DFT results

* Bi2TeSe2 (P3m1, no. 156): r2SCAN+rVV10 volume of the conventional unit cell 157.2 Å³, number of formula units Z 1